Computed values

BaMg9Ga3 (space group C2/m) by r²SCAN → average Ba Bader charge 0.95 e, average Mg Bader charge 0.97 e, average Ga Bader charge -2.92 e
Cs4RbReO6 (space group C2/m) by r²SCAN → average Cs Bader charge 0.83 e, average Rb Bader charge 0.85 e, average Re Bader charge 3.06 e, average O Bader charge -1.21 e
Fe2Pt9Ga (space group P4/mmm) by r²SCAN → average Fe Bader charge 1.06 e, average Pt Bader charge -0.35 e, average Ga Bader charge 0.98 e
Pd6Ag3Ga (space group P21/m) by r²SCAN → average Pd Bader charge -0.18 e, average Ag Bader charge 0.12 e, average Ga Bader charge 0.73 e
Pt2AgAu9 (space group P4/mmm) by r²SCAN → average Pt Bader charge -0.11 e, average Ag Bader charge 0.30 e, average Au Bader charge -0.01 e
SrEuI2F2 (space group P4mm) by r²SCAN+rVV10 → average Sr Bader charge 1.64 e, average Eu Bader charge 1.59 e, average I Bader charge -0.75 e, average F Bader charge -0.86 e
SrLaGe (space group Pnma) by r²SCAN → average Sr Bader charge 1.25 e, average La Bader charge 0.91 e, average Ge Bader charge -2.17 e
Zr4IrAl (space group I422) by r²SCAN → average Zr Bader charge 0.83 e, average Ir Bader charge -2.84 e, average Al Bader charge -0.48 e
Ta6Mo5Pd (space group Immm) by r²SCAN → average Ta Bader charge 0.69 e, average Mo Bader charge -0.57 e, average Pd Bader charge -1.29 e
BaCaWF7 (space group P21/c) by r²SCAN+U → average Ba Bader charge 1.76 e, average Ca Bader charge 1.69 e, average W Bader charge 2.19 e, average F Bader charge -0.81 e
Li4Y3NpTe8 (space group R-3m) by r²SCAN+rVV10 → average Li Bader charge 0.91 e, average Y Bader charge 1.86 e, average Np Bader charge 1.66 e, average Te Bader charge -1.36 e
Sr4NiRh3O12 (space group Im-3m) by r²SCAN+U → average Sr Bader charge 1.65 e, average Ni Bader charge 1.42 e, average Rh Bader charge 1.78 e, average O Bader charge -1.11 e
Rh2TaAl (space group I4/mmm) by r²SCAN → average Rh Bader charge -1.50 e, average Ta Bader charge 1.37 e, average Al Bader charge 1.63 e
Sc5Ir2Au2 (space group Cmce) by r²SCAN → average Sc Bader charge 1.60 e, average Ir Bader charge -2.17 e, average Au Bader charge -1.82 e
FeRh4PdGa2 (space group P4/mmm) by r²SCAN → average Fe Bader charge 0.78 e, average Rh Bader charge -0.45 e, average Pd Bader charge -0.18 e, average Ga Bader charge 0.59 e
NiC8H12S4 (space group P-1) by r²SCAN+rVV10 → average Ni Bader charge 0.54 e, average C Bader charge -0.12 e, average H Bader charge 0.05 e, average S Bader charge -0.04 e